First-principles data

r²SCAN gives In₂Zn₂Mg₂Sr in R3̄m a cell volume V (hexagonal axes, Z = 3) of 508.0 Å³.

r²SCAN gives YNi4As2 in P42/mnm a volume of the unit cell (Z = 2) of 194.2 Å³ and a volume per atom of 13.87 Å³.

HSE predicts that Pd₅Si in R32 has a volume of the unit cell (hexagonal axes, 18 atoms) of 258.8 Å³.

rev-vdW-DF2 predicts that K₄H₄O in Amm2 has a unit cell volume (18 atoms) of 354.1 Å³.

r²SCAN gives InAlF6 in P21/c a cell volume V of 205.9 Å³, a number of atoms in the cell of 16 and a volume per atom of 12.87 Å³.

HSE predicts that AgAu2Sn in Cmc21 has a cell volume (Z = 4) of 316.1 Å³.

SCAN+rVV10 gives AlLaSe₂ in Cm a conventional cell volume of 397.3 Å³, a number of formula units Z of 4 and a volume per atom of 24.83 Å³.

r²SCAN predicts that Pd₄LaSrAs₄ in Cmmm has a cell volume V (Z = 2) of 395.0 Å³.

AM05 predicts that Ba3MgAg2 in P4/mmm has a volume of the conventional unit cell of 202.0 Å³, a number of formula units Z of 1 and a volume per atom of 33.67 Å³.

OFR2 predicts that IrBaGe₂ in R3̄m has a volume of the unit cell (hexagonal axes) of 269.5 Å³ and a number of atoms in the cell of 12.

r²SCAN predicts that zircon-type LuVO4 in I41/amd has a unit-cell volume (Z = 4) of 305.9 Å³ and a volume per atom of 12.75 Å³.

SCAN predicts that ZnRu₂Nb in Fm3̄m has a unit cell volume of 230.0 Å³ and a number of formula units Z of 4.